DFT results

formula  space group  functional  peak p-type ZT at 600 K with the lattice thermal conductivity scaled from 300 K
ordered ZnSe0.8S0.2  R3m  derived from AMSET without the carriers' screening of phonons (r2SCAN's bands fitted to HSE06's, with spin-orbit coupling), and from the phonons' Boltzmann equation (r2SCAN+rVV10)  0.052